First-principles data

Formula & Theory & Remark & Result \\
\hline
indium antimonide (110)/hexagonal cadmium selenide (10-10) junction & r²SCAN+rVV10 & - & separation work 0.345 J/m²; shortest distance across the interface 2.67 Å; interfacial dipole energy -0.363 eV \\
silver(100)/tetragonal germanium dioxide (100) junction & r²SCAN+rVV10 & this method failed a lab check: work of separation & separation work 0.748 J/m² \\
magnesium silicide (110)/Ba₂ZnN₂(110) junction & r²SCAN+rVV10 & - & separation work 0.865 J/m²; shortest distance across the interface 2.21 Å; interfacial dipole energy 1.88 eV \\
gallium antimonide (111)A/rhombohedral molybdenum disulfide (0001) junction & r²SCAN+rVV10 & - & separation work 0.36 J/m²; shortest distance across the interface 3.21 Å; interfacial dipole energy -0.64 eV \\
magnesium metavanadate (10-1)/yttrium orthosilicate (20-1) junction & r²SCAN+rVV10 & - & separation work 1.09 J/m²; shortest distance across the interface 1.85 Å; interfacial dipole energy 0.795 eV \\
copper germanium telluride (010)/zirconium silicate (100) junction & r²SCAN+rVV10 & this method failed a lab check: work of separation & separation work 0.54 J/m² \\
bismuth selenide (0001)/potassium arsenide (0001) junction & r²SCAN+rVV10 & - & separation work 0.692 J/m²; shortest distance across the interface 3.21 Å \\
InGaSb₂(100) [zincblende (110)]/cadmium telluride (110) junction & r²SCAN+rVV10 & - & separation work 0.917 J/m²; shortest distance across the interface 2.71 Å; interfacial dipole energy -0.0372 eV \\